Computed values

1. NiCoC2O6 (R-3): DFT (LDA) unit cell volume (hexagonal axes, Z = 3) 253.9 Å³
2. Ga3Al2N3Sb2 (R3m): r2SCAN+rVV10+SOC unit cell volume (hexagonal axes) 505.8 Å³, number of formula units Z 3